With r²SCAN, we obtain for RhBe2Al (space group Fm-3m) a cell volume V of 173.9 Å³ and a number of formula units Z of 4.
With GGA-PBEsol, we obtain for CuMgCa (space group P2_1/c, no. 14) a cell volume V (12 atoms) of 269.0 Å³ and a volume per atom of 22.41 Å³.
Calculations on Ni5O8 (space group R-3m) with r2SCAN+U yield a cell volume V (hexagonal axes, 39 atoms) of 399.8 Å³.
Calculations on VEuLaPO8 (space group I-4m2, no. 119) with GGA-PBEsol yield a cell volume V of 332.4 Å³, a number of atoms in the cell of 24 and a volume per atom of 13.85 Å³.
Calculations on ZnMg3Se4 (space group R-3m, no. 166) with PET-OMat-S (machine-learned potential) yield a cell volume V (hexagonal axes) of 493.2 Å³, a number of atoms in the cell of 24 and a volume per atom of 20.55 Å³.
Calculations on wurtzite gallium monoarsenide with PBE+D3 yield a cell volume V of 92.90 Å³ and a number of atoms in the cell of 4.
Calculations on AgMnAs (space group P4/nmm, no. 129) with r²SCAN yield a cell volume V of 107.5 Å³, a number of atoms in the cell of 6 and a volume per atom of 17.91 Å³.
Calculations on alpha-zirconium chloronitride (space group Pmmn, no. 59) with PBE+D3(BJ) yield a cell volume V (6 atoms) of 117.3 Å³.
With DFT-LDA, we obtain for chalcopyrite AgInSe2 (space group I-42d) a cell volume V (Z = 4) of 421.6 Å³.
With r²SCAN, we obtain for FeTcTi2 (space group Fm-3m, no. 225) a cell volume V of 223.0 Å³ and a number of formula units Z of 4.
Calculations on Ir2MgP2 (space group P3_121, no. 152) with r²SCAN yield a cell volume V (Z = 3) of 254.2 Å³ and a volume per atom of 16.95 Å³.
With GFN1-xTB (tight binding), we obtain for boron nitride (space group P-6m2, no. 187) a cell volume V of 37.01 Å³, a number of atoms in the cell of 4 and a volume per atom of 9.254 Å³.
With PET-OMat-S (machine-learned potential), we obtain for Ir2Co2PtAl5 (space group C2/m) a cell volume V (Z = 2) of 264.1 Å³ and a volume per atom of 13.21 Å³.
Calculations on Cu3NbMg2 (space group P4/mmm, no. 123) with HSE yield a cell volume V (6 atoms) of 92.05 Å³.
With HSE, we obtain for Mg4Sb2N (space group I4/mmm, no. 139) a cell volume V (14 atoms) of 269.2 Å³ and a volume per atom of 19.23 Å³.
With r2SCAN-L, we obtain for TaLi3S3Te (space group R3m, no. 160) a cell volume V (hexagonal axes, 24 atoms) of 684.7 Å³ and a volume per atom of 28.53 Å³.